Computed values

Calculations on InAl3As2P2 (Pmm2) with PET-OMat-S (machine-learned potential) yield a unit cell volume of 187.4 Å³, a number of atoms in the cell of 8 and a volume per atom of 23.42 Å³.
With PET-MAD-S 1.6 (machine-learned potential), we obtain for InGa2AuSb4 (Pm) a unit cell volume of 242.8 Å³ and a number of atoms in the cell of 8.
With DFT (r2SCAN), we obtain for Y2C3Se (C2/m) a unit cell volume of 217.3 Å³ and a number of formula units Z of 2.
With PET-OMAD-S (machine-learned potential), we obtain for Sc4Ir2Rh (R-3m) a unit cell volume (hexagonal axes, Z = 3) of 381.8 Å³ and a volume per atom of 18.18 Å³.
With PW91, we obtain for CdMnBi2 (P4/nmm) a unit cell volume (Z = 2) of 206.8 Å³ and a volume per atom of 25.85 Å³.
Calculations on orthorhombic BiSbS2I2 (Pmc2_1) with CHGNet 0.3.0+D3(BJ) (machine-learned potential) yield a unit cell volume of 347.5 Å³ and a number of formula units Z of 2.
With DFT (PBEsol), we obtain for β-Li2SO4 (P21/c) a unit cell volume (28 atoms) of 331.7 Å³.
Calculations on Co2AgCu (Cm) with DFT (r2SCAN) yield a unit cell volume (32 atoms) of 406.7 Å³ and a volume per atom of 12.71 Å³.